Calculated properties

formula	symmetry	theory	calculated energy difference ΔE (absorption onset minus band gap) [eV]	lowest photon energy with direct absorption coefficient α_dir ≥ 10 μm⁻¹ [eV]	direct absorption coefficient at 589 nm [per μm]	ideal solar cell efficiency η (thickness L = 0.5 μm, direct absorption) [%]
SrCu4S3	Cmcm	r²SCAN shifted to the HSE06 gap	0.49	2.69	6.5	18.8
lithium yttrium chromium oxide (LiY2CrO6)	P21/c, no. 14	r²SCAN+U shifted to the HSE06 gap	0.10	2.32	0.00	18.2